DFT results

Calculations on the tetragonal NbAs(001)/cubic Nb3Al2C(100) interface with r2SCAN+rVV10 yield a minimum interfacial distance of 2.08 angstrom.

With r2SCAN+rVV10, we obtain for C2/m NbSb2(20-1) on Pbca ZnAs(001) a minimum interfacial distance of 2.55 angstrom and an interfacial dipole energy of 0.13 eV.

With r2SCAN+rVV10, we obtain for I4/m Nb4N5(001) on Pn-3m SiC2N4(100) a minimum interfacial distance of 2.17 angstrom and an interfacial dipole energy of -3.85 eV.

With r2SCAN+rVV10, we obtain for F-43m CdS(100) on P-4m2 InGaAs2(001) [zincblende (100)], fit 4 a minimum distance across the interface of 2.56 angstrom.

With r2SCAN+rVV10, we obtain for the L12 CuAu3(111)/rhombohedral Bi2Se3(0001) interface a minimum interfacial distance of 2.67 angstrom and an interfacial dipole energy of 0.47 eV.

With r2SCAN+rVV10, we obtain for the TaN(11-20) (P-62m)/bcc Nb(110) interface a minimum interfacial distance of 2.06 angstrom.

With r2SCAN+rVV10, we obtain for the hexagonal LiPd(10-10)/half-Heusler TaRuSb(110) interface a minimum interfacial distance of 2.51 angstrom and an interfacial dipole energy of 0.15 eV.

With r2SCAN+rVV10, we obtain for the bcc W(111)/trigonal AgScSe2(0001) interface a minimum interfacial distance of 2.75 angstrom and an interfacial dipole energy of 1.14 eV.

With r2SCAN+rVV10, we obtain for the hexagonal YGa2(0001)/monoclinic V2O5(001) interface a minimum interfacial distance of 2.19 angstrom and an interfacial dipole energy of -3.37 eV.

With r2SCAN+rVV10, we obtain for the hexagonal ScB2(0001)/6H SiC(0001)B interface a minimum interfacial distance of 2.39 angstrom and an interfacial dipole energy of -1.10 eV.

With r2SCAN+rVV10, we obtain for the hexagonal PtSn(10-11)/cubic GaN(100) interface a minimum interfacial distance of 2.06 angstrom.

With r2SCAN+rVV10, we obtain for the hexagonal Cr2AlC(0001)/cubic GaP(111)B interface a minimum interfacial distance of 2.28 angstrom and an interfacial dipole energy of -0.730 eV.

Calculations on the hexagonal Cr2AlC(0001)/hexagonal BaAgP(10-10) interface with r2SCAN+rVV10 yield a minimum interfacial distance of 2.26 angstrom and an interfacial dipole energy of 1.19 eV.

With r2SCAN+rVV10, we obtain for the cubic ZnGa2O4(100)/tetragonal CdSnAs2(100) interface a minimum interfacial distance of 2.17 angstrom.

Calculations on the cubic Cu3VS4(110)/tetragonal InGaSb2(100) [zincblende (110)] interface with r2SCAN+rVV10 yield a minimum interfacial distance of 2.47 angstrom.

With r2SCAN+rVV10, we obtain for P63/mmc La(0001) on F-43m AlAs(110) a minimum interfacial distance of 2.99 angstrom and an interfacial dipole energy of -1.04 eV.